Laboratory data

Q: What Sommerfeld coefficient has been measured for YbGa1.31Si0.69 (polycrystal, approximate, same for all compositions studied)?
A: 8.1 mJ/(mol K²).

Task: give the experimental result for Li2Pt3B (P4332, polycrystal, normal state, fitted above Tc).
Answer: Sommerfeld coefficient 7 mJ/(mol K²)

Task: give the experimental result for WB.
Answer: Sommerfeld coefficient 2.1 mJ/(mol K²)

Q: What Sommerfeld coefficient has been measured for CeRu2Si2 (I4/mmm, tetragonal)?
A: 380 mJ/(mol K²).

Q: What Sommerfeld coefficient has been measured for La6Ni6P17 (I-43m, polycrystal)?
A: 45 mJ/(mol K²).

Task: give the experimental result for CeCu2Si2 (approximate, normal state near Tc).
Answer: Sommerfeld coefficient 1000 mJ/(mol K²)

Q: What Sommerfeld coefficient has been measured for Ti0.6342Nb0.3658 (Im-3m, bcc, beta-annealed and quenched)?
A: 10 mJ/(mol K²).

Q: What Sommerfeld coefficient has been measured for Ir (Fm-3m, A1)?
A: 3.2 mJ/(mol K²).

Task: give the experimental result for Cu.
Answer: Sommerfeld coefficient 0.72 mJ/(mol K²)

Q: What Sommerfeld coefficient has been measured for Ni?
A: 7 mJ/(mol K²).

Q: What Sommerfeld coefficient has been measured for UPt4Ge12 (Im-3, filled skutterudite, low-temperature fit including spin-fluctuation term)?
A: 156 mJ/(mol K²).

Q: What Sommerfeld coefficient has been measured for Mo0.274Re0.253Ru0.335Pd0.051Pt0.087 (P63/mmc, hcp)?
A: 3 mJ/(mol K²).

Q: What Sommerfeld coefficient has been measured for HfN?
A: 2.7 mJ/(mol K²).

Q: What Sommerfeld coefficient has been measured for NpC (Fm-3m, NaCl type)?
A: 42 mJ/(mol K²).

Task: give the experimental result for Cr.
Answer: Sommerfeld coefficient 1.4 mJ/(mol K²)

Task: give the experimental result for CoSi2.
Answer: Sommerfeld coefficient 3.7 mJ/(mol K²)